Calculated properties

Calculations on I-42m Cu2ZnGeSe4(001) on Pa-3 PtP2(100) with r2SCAN+rVV10 yield a work of separation of 0.993 J/m², a shortest interatomic distance across the interface of 2.30 Å and a potential step due to the interface dipole of -0.375 eV.

With r2SCAN+rVV10, we obtain for hexagonal NbN (10-11) on top of orthorhombic Cs2S3 (010) (remark: this method failed a lab check: work of separation) a work of separation of 1.66 J/m².

Calculations on Ag(111) on WSi2(001) (molybdenum disilicide structure) with r2SCAN+rVV10 yield a work of separation of 2.18 J/m², an adhesion work (no more than twice the surface energy of the metal) of 2.18 J/m², a contact angle of 41 deg and an interface spacing of 2.18 Å.

With r2SCAN+rVV10, we obtain for hexagonal Ti (0001) on top of tetragonal Ag2BaGeS4 (100) (remark: this method failed a lab check: work of separation) a work of separation of 2.73 J/m².